[r2SCAN+rVV10] V2WS6 (C2/m, No. 12): energy above hull = 117 meV/atom, cohesive energy = 4.98 eV/atom, states at Fermi level = 0.23 per eV per atom, unenhanced Sommerfeld coefficient = 4.95 mJ/(mol K²), density = 4.90 g/cm³, formation energy with spin-orbit coupling = -0.891 eV/atom
[r2SCAN+rVV10] Gd4CoI5 (P-1): energy above hull = 0.0 meV/atom, cohesive energy = 4.15 eV/atom, states at Fermi level = 0.13 per eV per atom, unenhanced Sommerfeld coefficient = 3.2 mJ/(mol K²), density = 6.52 g/cm³, formation energy with spin-orbit coupling = -1.197 eV/atom
[DFT-r2SCAN] Sc3Fe7Cu2 (R-3m, No. 166): energy above hull = 78 meV/atom, cohesive energy = 4.45 eV/atom, states at Fermi level = 0.79 per eV per atom, unenhanced Sommerfeld coefficient = 22.4 mJ/(mol K²), density = 6.33 g/cm³
[DFT-r2SCAN] Eu3PaO6 (R-3, No. 148): energy above hull = 0.0 meV/atom, cohesive energy = 6.54 eV/atom, states at Fermi level = 1.15 per eV per atom, unenhanced Sommerfeld coefficient = 27.0 mJ/(mol K²), density = 7.64 g/cm³, formation energy with spin-orbit coupling = -3.565 eV/atom
[DFT-r2SCAN] Hf5ZrFe4 (P4/mmm, No. 123): energy above hull = 78 meV/atom, cohesive energy = 5.70 eV/atom, states at Fermi level = 0.67 per eV per atom, unenhanced Sommerfeld coefficient = 15.7 mJ/(mol K²), density = 11.84 g/cm³, formation energy with spin-orbit coupling = -0.092 eV/atom
[DFT-r2SCAN] CaPd2CuAs (P4/nmm, No. 129): energy above hull = 34 meV/atom, cohesive energy = 4.08 eV/atom, states at Fermi level = 0.30 per eV per atom, unenhanced Sommerfeld coefficient = 3.55 mJ/(mol K²), density = 7.29 g/cm³
[DFT-r2SCAN] LaFeZnAl2 (P4/mmm): energy above hull = 160 meV/atom, cohesive energy = 3.71 eV/atom, states at Fermi level = 0.31 per eV per atom, unenhanced Sommerfeld coefficient = 3.65 mJ/(mol K²), density = 5.26 g/cm³
[DFT-r2SCAN] Fe2Co5Si (Pbam, No. 55): energy above hull = 91 meV/atom, cohesive energy = 4.88 eV/atom, states at Fermi level = 0.53 per eV per atom, unenhanced Sommerfeld coefficient = 10.08 mJ/(mol K²), density = 8.21 g/cm³
[DFT-r2SCAN] TaNbW4 (C2/m, No. 12): energy above hull = 0.0 meV/atom, cohesive energy = 7.80 eV/atom, states at Fermi level = 0.36 per eV per atom, unenhanced Sommerfeld coefficient = 5.10 mJ/(mol K²), density = 16.94 g/cm³, formation energy with spin-orbit coupling = -0.081 eV/atom
[DFT-r2SCAN] CeAm5N6 (C2/m): energy above hull = 3 meV/atom, cohesive energy = 5.05 eV/atom, states at Fermi level = 0.70 per eV per atom, unenhanced Sommerfeld coefficient = 19.7 mJ/(mol K²), density = 12.61 g/cm³, formation energy with spin-orbit coupling = -1.454 eV/atom
[r2SCAN+rVV10] AgPdTe4 (C2/m, No. 12): energy above hull = 28 meV/atom, cohesive energy = 3.11 eV/atom, states at Fermi level = 0.41 per eV per atom, unenhanced Sommerfeld coefficient = 5.82 mJ/(mol K²), density = 7.80 g/cm³, formation energy with spin-orbit coupling = -0.165 eV/atom
[DFT-r2SCAN] TmCrB4 (Pbam): energy above hull = 0.0 meV/atom, states at Fermi level = 0.03 per eV per atom, unenhanced Sommerfeld coefficient = 0.48 mJ/(mol K²), density = 7.66 g/cm³, net moment without 4f moments = 0.00 μB per formula unit